When Nb₂CS MAX phase (partner: Al(001)) is calculated with r2SCAN, the W_adh with Al(001) (DFT, r²SCAN) is 0.80 J/m^2, the adhesion-to-cohesion ratio for contact with aluminum (001) at the r²SCAN level is 0.37 and the specific interfacial energy in contact with aluminum (001) using the r2SCAN functional is 1.28 J/m^2.